First-principles data

At the r²SCAN+rVV10 level, Sb4Se3 (space group R-3m) shows an interband ε<sub>2</sub> at 3 eV of 24 and an interband ε<sub>2</sub> at 5 eV of 4.6. According to r²SCAN+rVV10, Hg<sub>2</sub>NpO<sub>4</sub> (space group P-1, No. 2) has a maximum local moment m<sub>max</sub> of 0.98 μB, a saturation magnetization of 0.00 T and a min(E<sub>non</sub>-FM) − E<sub>FM</sub> of -8 meV per magnetic atom. At the r²SCAN level, Au<sub>2</sub>PbP<sub>2</sub> (space group Cmcm, No. 63) shows a R(450 nm) of 43 %, a R(550 nm) of 47 %, a R(633 nm) of 47 % and a R(650 nm) of 47 %. At the r²SCAN level, CaYIrGe<sub>2</sub> (space group C2/m, No. 12) shows a Fermi-level DOS projected onto Ca 3d orbitals (per eV per Ca atom) of 0.18, a Fermi-level DOS projected onto Y 4d orbitals (per eV per Y atom) of 0.41, a Fermi-level DOS projected onto Ir 5d orbitals (per eV per Ir atom) of 0.44, a Fermi-level DOS projected onto Ge 4s orbitals (per eV per Ge atom) of 0.017 and a Fermi-level DOS projected onto Ge 4p orbitals (per eV per Ge atom) of 0.25. According to r²SCAN, Ag<sub>2</sub>Au<sub>9</sub>Sb (space group P4/mmm, No. 123) has a Fermi-level DOS projected onto Ag 4d orbitals (per eV per Ag atom) of 0.045, a Fermi-level DOS projected onto Au 5d orbitals (per eV per Au atom) of 0.083, a Fermi-level DOS projected onto Sb 5s orbitals (per eV per Sb atom) of 0.041 and a Fermi-level DOS projected onto Sb 5p orbitals (per eV per Sb atom) of 0.53. At the r²SCAN level, Li3URh4 (space group P4/mmm) shows a total magnetic moment per atom of 0.00 μB per atom. According to r²SCAN, Rb<sub>2</sub>KCuO<sub>2</sub> (space group Pnnm, No. 58) has a hole effective mass along a of 9.6 m₀, a c-axis hole effective mass of 16 m₀ and a hole eff. mass (b direction) of 39 m₀. According to DFT-LDA, HfSiO<sub>4</sub> (hafnium(IV) silicate) (space group Cmmm, No. 65) (+2.4% biaxial strain in the (010) plane) has an orientationally averaged effective hole mass (harmonic average) of 1.616 m₀. At the r²SCAN+rVV10 level, defect chalcopyrite mercury selenogallate shows a largest longitudinal-mode acousto-optic figure of merit of 19.39 10⁻¹⁵ s³/kg, a Brillouin figure (n⁷p²/ρv)_max of 559 10⁻⁹ m² s/kg, a mean refractive index change per unit pressure of 11.96 10⁻³ per GPa and a highest photoelastic stress coefficient of 41.27 per TPa. At the r²SCANh level, Sc<sub>2</sub>GeTe<sub>4</sub> (space group C2/m, No. 12) shows a total magnetic moment per atom of 0.00 μB per atom. According to HSE, HfPdCuIn (space group F-43m, No. 216) (+3% biaxial strain in the (110) plane) has an electronic DOS in a window of about ±0.2 eV centered on the Fermi energy of 0.304 states/eV per atom, a mean Fermi speed of 5.965 10⁵ m/s, a strain energy of 21.04 meV per atom and a mean in-plane stress (negative in compression) of 6.229 GPa. At the r²SCAN level, the Al<sub>Zn</sub>–V<sub>O</sub> center in InGaZnO<sub>4</sub> (indium gallium zinc oxide) (space group P2/m, No. 10) (an ordered alloy) shows a metastable (+2/+3) CTL above the VBM of 1.44 eV and a metastable (+1/+2) CTL above the VBM of 1.12 eV. According to GGA-PBEsol, SC16 GaAs (space group Pa-3) (+2% uniaxial strain along [110], other dimensions held) has a strain energy of 3.145 meV per atom and a uniaxial normal stress (compression negative) of 2.404 GPa. At the r²SCAN+U level, Na<sub>4</sub>CoTeO<sub>6</sub> (space group P2/c, No. 13) (at 600 K) shows a cubic force at classical thermal amplitudes (% of harmonic) of 24, a Γ<sub>4ph</sub> as a percentage of Γ<sub>total</sub> for heat-carrying phonons of 21 and a wave-like tunneling share of κ<sub>L</sub> in percent of 31. According to HSE, AuSO<sub>4</sub> (gold(II) sulfate) (space group C2/c, No. 15) has a calculated lowest direct bandgap of 2.47 eV and a calculated E<sub>g</sub> (with SOC) of 2.36 eV. According to r²SCAN, BaSrO2 (space group P-3m1) (2 + 2 superlattice) has a volume of 18.7 Å³ per atom. According to r²SCAN + spin-orbit coupling, YAgSe<sub>2</sub> (space group P2<sub>1</sub>2<sub>1</sub>2<sub>1</sub>, No. 19) has a Seebeck coefficient α at 900 K without doping of 97 μV K⁻¹. At the r²SCAN level, AgZnAlO<sub>3</sub> (space group Cm, No. 8) shows a calculated lowest direct bandgap of 1.50 eV. According to r²SCAN, La<sub>4</sub>RuAg (space group C2/c, No. 15) has a calculated VBM–CBM gap of 0.00 eV. At the r²SCAN+rVV10 level, C<sub>13</sub>H<sub>13</sub>Cl<sub>3</sub>N<sub>2</sub>OPt (space group P-1, No. 2) shows an E<sub>form</sub> of -0.19 eV/atom. According to r²SCAN, Ca<sub>2</sub>Ni<sub>3</sub>Ge<sub>2</sub> (space group C2/m, No. 12) has an interband ε<sub>2</sub> at 0.5 eV of 65, an interband ε<sub>2</sub> at 0.75 eV of 38, an interband ε<sub>2</sub> at 1 eV of 25, an interband ε<sub>2</sub> at 1.25 eV of 20, an interband ε<sub>2</sub> at 1.5 eV of 18 and an interband ε<sub>2</sub> at 2 eV of 13. At the HSE06 + spin-orbit coupling level, holes in the valence band of LaTaO<sub>4</sub> (lanthanum orthotantalate) (space group I4<sub>1</sub>/a, No. 88) shows a thermopower at 900 K for a doping level of 1e+18 cm⁻³ of 860 μV K⁻¹, a thermopower at 900 K for a doping level of 1e+19 cm⁻³ of 662 μV K⁻¹, a thermopower at 900 K for a doping level of 1e+20 cm⁻³ of 464 μV K⁻¹ and a thermopower at 900 K for a doping level of 1e+21 cm⁻³ of 265 μV K⁻¹. At the BEEF-vdW level, CaMo2O4 (space group I41/amd) (remark: without LO-TO splitting) shows a top zone-centre optical mode of 571 cm⁻¹. At the r²SCAN level, FrFeF<sub>6</sub> (space group R-3m, No. 166) shows a total magnetic moment per atom of 0.38 μB per atom.